DFT results

1. V2CoPd (#123): r2SCAN shortest V–Co distance 2.52 Å, NN Pd–Pd separation 2.66 Å
2. La4AuGeO (#63): r2SCAN spectral reflectance R(λ) at 450 nm 44 %, spectral reflectance R(λ) at 550 nm 44 %, spectral reflectance R(λ) at 633 nm 50 %, spectral reflectance R(λ) at 650 nm 52 %
3. C16H20Co3N14O12 (#2): r2SCAN+rVV10 E_hull 257 meV per atom, cohesion energy 4.77 eV per atom, volumetric mass density 2.05 g/cm^3
4. La2PdZn (#11): r2SCAN modulus of rigidity 9.4 GPa, Young's modulus 26.5 GPa, Poisson ratio 0.41, volumetric mass density 7.00 g/cm^3, incompressibility K 47.6 GPa, universal anisotropic index 2.7
5. Ti3Te4 (#148): PBEsol volumetric mass density 5.745 g/cm^3, average nearest-neighbor distance 2.696 Å, a-axis lattice constant 10.45 Å, unit-cell parameter c 11.99 Å, average Ti-site bond length (9 nearest neighbors) 2.897 Å
6. Mg4FeO5 (#2): r2SCAN+U density of states effective mass for electrons 16 mₑ, effective density of states in the conduction band at 300 K 1.6e+21 cm⁻³, CB1–CB2 separation within the CBM spin channel 0.13 eV, effective hole mass 26 mₑ, hole density-of-states effective mass 15 mₑ, VB effective density of states at 300 K 1.4e+21 cm⁻³
7. TaPt9Cu2 (#123): r2SCAN ⟨V_Bader⟩(Ta) 11.3 Å^3, ⟨V_Bader⟩(Pt) 16.3 Å^3, ⟨V_Bader⟩(Cu) 10.2 Å^3
8. ordered Hf0.5Ti0.5O2 (#18): r2SCAN valence-band separation Ev1 − Ev2 0.04 eV
9. Np3As4 (I-43d): r2SCAN shortest Np–As distance 2.95 Å
10. Zr3Pt2 (P4/mbm): r2SCAN interband ε2 at 0.5 eV 86, interband ε2 at 0.75 eV 61, interband ε2 at 1 eV 51, interband ε2 at 1.25 eV 42, interband ε2 at 1.5 eV 34, interband ε2 at 2 eV 22
11. PbCd3Se3Te (#25), +1.5% biaxial strain parallel to (010): optPBE-vdW mean atomic volume 34.7 Å^3/atom
12. BeZnGe2As4 (I-42m), Zn on Be's site, in the growth that favours it most: r2SCAN with HSE06 band edges formation energy with the Fermi level at midgap 0.22 eV
13. TaTi3S4Se4 (#156), fixed TaMo3S4Se4 cell: rVV10 lowest optical phonon frequency at Γ (imaginary shown as negative) 12.26 cm^-1
14. MgBeZn2Te4 (R3m), -2.4% biaxial strain in the (10-10) plane, other dimensions held: HSE06 average nearest-neighbor distance 2.551 Å, minimum first-shell distance around Te 2.394 Å, largest Te–ligand distance in the first coordination shell 2.741 Å
15. LiSr2CoN2 (#136): GW (G0W0 from r2SCAN) theoretical energy band gap 0.61 eV
16. Fe7Si (#139): PBEsol+DMFT maximum long-time d-shell magnetic moment in the paramagnetic phase 2.197 μ_B, maximum short-time (τ = 0) d-shell moment 2.516 μ_B